First-principles data

We ran MACE-MPA-0 (machine-learned potential) on half-Heusler SnIrNb (+1.6% (001) biaxial strain, out-of-plane dimension fixed) and found that its total energy per atom referenced to zero strain is 11.13 meV/atom and its ⟨σ<sub>∥</sub>⟩ (tension positive) is 5.258 GPa.
We ran SevenNet-0 (machine-learned potential) on moissanite-6H (SiC) (under biaxial strain of +3% in the (11-20) plane) and found that its total energy per atom referenced to zero strain is 24.42 meV/atom and its ⟨σ<sub>∥</sub>⟩ (tension positive) is 12.20 GPa.